GaCr3O4(OH)4 (space group R3m, rhombohedral) by r²SCAN+rVV10 → energy of formation -1.91 eV/atom
NbWCN (space group Pmm2, orthorhombic) by r2SCAN → energy of formation -0.70 eV/atom
Y3RhIr2Sn3 (space group P-62m, hexagonal), without spin polarization by r2SCAN → energy of formation -0.93 eV/atom
Ba6Hf5TiO18 (space group P-3m1, trigonal) by r2SCAN → energy of formation -3.61 eV/atom